{"compound": "iron gallium silicide Fe2Ga2Si", "space_group": "#12", "method": "SevenNet-0 (machine-learned potential)", "highest Gamma-point phonon wavenumber of the calculated cell [1/cm]": 327.0}